First-principles data

According to PET-OMAD-S (machine-learned potential), In4NAs2P (space group R3m) (remark: without LO-TO splitting) has an ω_max(Γ) of 489 cm⁻¹.

According to BEEF-vdW, YAuSi (space group P6₃mc, #186) (remark: without LO-TO splitting) has an ω_max(Γ) of 292 cm⁻¹.